Simulation summary

PBEsol+DMFT gives Cr5Te in Cmmm (at 8 GPa) a γ of 14.010 mJ/(mol K²).
PBEsol+DMFT predicts that ScNbCo₄ in F-43m, No. 216 (-1% (110) biaxial strain) has a γ of 23.976 mJ/(mol K²).